When the Al$_2$O$_3$/Pb$_3$Ru interface is calculated with DFT (r2SCAN) (remark: a learned potential made the glass; this method failed a lab check: effective work function on HfO₂), the WF_eff is 4.118 eV.